| Crystal | Space group | Functional | Result |
|---|---|---|---|
| orthorhombic radium selenide | Cmcm | r2SCAN+rVV10 | unit cell volume 289.0 Å³; number of formula units Z 4 |
| hexagonal Am1 Ba6 Cl2 F12 | P$\bar{6}$ | DFT (r2SCAN) | unit cell volume 399.8 Å³; number of formula units Z 1 |
| orthorhombic As2 B1 Ga1 | Aem2 | rev-vdW-DF2 | unit cell volume (Z = 4) 350.0 Å³ |
| orthorhombic Co3 Ni1 Si8 | Cmmm | PET-MAD-S 1.6 (machine-learned potential) | volume of the conventional unit cell (24 atoms) 301.1 Å³ |
| tetragonal Co1 Pt1 Ti4 | P4/mmm | DFT (r2SCAN) | unit-cell volume 91.19 Å³; number of formula units Z 1; volume per atom 15.20 Å³ |
| monoclinic Cu2 Hf1 Se4 Zn1 | C2 | PET-MAD-S 1.6 (machine-learned potential) | volume of the unit cell 366.1 Å³; number of formula units Z 2 |
| monoclinic Mo2 Nb1 S6 | Cm | GFN1-xTB (tight binding) | unit cell volume 303.8 Å³; number of formula units Z 2 |
| rock-salt SnTe | Fm-3m | DFT (LDA) | volume of the unit cell 244.3 Å³; number of atoms in the cell 8 |